Simulation summary

orthorhombic GePt was studied in r2SCAN0, where its unit cell volume (Z = 4) equals 128.0 Å³.

Within LAK, B3KO5 (P2_1/c) is found to have a unit cell volume of 1290 Å³ and a number of formula units Z of 12.

Ta5S8 (C2/m) was studied in r²SCAN, where its cell volume V (Z = 2) equals 481.9 Å³.

CSY2 (R-3m) was studied in HSE06, where its unit cell volume (hexagonal axes, 12 atoms) equals 226.8 Å³ and its volume per atom equals 18.90 Å³.

Within r2SCAN+rVV10, Ag3KTe2 (C2/m) is found to have a cell volume (24 atoms) of 649.9 Å³.

GeO6Ta2 (Cc) was studied in r²SCAN, where its unit cell volume (36 atoms) equals 455.4 Å³.

Ge4MoNi2Zr (P4mm) was studied in r²SCAN, where its cell volume V (8 atoms) equals 120.9 Å³ and its volume per atom equals 15.11 Å³.

Within PBEsol, B3LiN6Sr4 (Im-3m) is found to have a conventional cell volume (28 atoms) of 404.6 Å³.

CaBeSi (P63/mmc) was studied in r2SCAN+rVV10, where its cell volume (6 atoms) equals 113.2 Å³.

Within PBEsol, GaInS3 (C2/m) is found to have a unit cell volume (Z = 4) of 428.3 Å³.

Within PBE, IInK2O6 (R3) is found to have a unit cell volume (hexagonal axes, 30 atoms) of 495.3 Å³.

Within r2SCAN+SOC, RhPd2In3 (P4/mmm) is found to have a unit cell volume of 102.7 Å³ and a number of atoms in the cell of 6.

ThSiTe (I4/mmm) was studied in r2SCAN+rVV10, where its unit cell volume equals 318.7 Å³, its number of formula units Z equals 4 and its volume per atom equals 26.56 Å³.

Within r2SCAN+rVV10, Ag2GeHgSe2Te2 (C2) is found to have a unit-cell volume of 453.3 Å³ and a number of atoms in the cell of 16.

Within HSE06, Mn2O5V (Pnma) is found to have a unit cell volume of 390.7 Å³ and a number of formula units Z of 4.

Within HISS, AgAl2AuSe4 (I-4) is found to have a unit-cell volume of 388.0 Å³, a number of formula units Z of 2 and a volume per atom of 24.25 Å³.

Within PBEsol, Cd2HgS4Zn (Pmm2) is found to have a unit cell volume (8 atoms) of 186.6 Å³.

CaIn4Se8Sn (R3m) was studied in r2SCAN+rVV10, where its unit cell volume (hexagonal axes, Z = 3) equals 1186 Å³ and its volume per atom equals 28.25 Å³.

B6Lu (Pm-3m) was studied in r²SCAN, where its cell volume V equals 67.37 Å³ and its number of formula units Z equals 1.

Within r2SCAN+rVV10, CoMgOS (P6_3mc) is found to have a conventional cell volume (8 atoms) of 112.5 Å³.

AuBa2O3 (Immm) was studied in r2SCAN+rVV10, where its unit cell volume (12 atoms) equals 218.0 Å³.

PtSi2 (Pnnm) was studied in r2SCAN+D3(BJ)+SOC, where its cell volume equals 94.30 Å³ and its number of atoms in the cell equals 6.

CCdHf2 (R3m) was studied in r²SCAN, where its cell volume V (hexagonal axes, Z = 3) equals 211.1 Å³.

C2Y (C2/m) was studied in N12, where its unit cell volume (12 atoms) equals 153.9 Å³ and its volume per atom equals 12.82 Å³.

Within PET-OMat-S (machine-learned potential), Ge3NiPd2TaTi2 (Amm2) is found to have a unit cell volume of 275.6 Å³ and a number of formula units Z of 2.

CuFe5Rh4 (P4/m) was studied in MACE-MPA-0 (machine-learned potential), where its volume of the unit cell (Z = 1) equals 134.7 Å³.

Within r²SCAN, PtSb2Si (P2_1/c) is found to have a unit cell volume (32 atoms) of 743.7 Å³.

Within HSE06, calcio-olivine (Ca2O4Si) is found to have a unit cell volume (Z = 4) of 385.8 Å³.

Ca2Pb4PdPt (Amm2) was studied in r²SCAN, where its volume of the conventional unit cell equals 403.7 Å³ and its number of atoms in the cell equals 16.

Within PBE, AsHg2RbSe (I-4m2) is found to have a unit cell volume (Z = 2) of 356.5 Å³.

ScGaTe2Se (P-3m1) was studied in r2SCAN+rVV10, where its volume of the conventional unit cell (10 atoms) equals 291.8 Å³ and its volume per atom equals 29.18 Å³.

Sr3RhZn (Pmmn) was studied in r²SCAN, where its unit cell volume equals 329.6 Å³ and its number of formula units Z equals 2.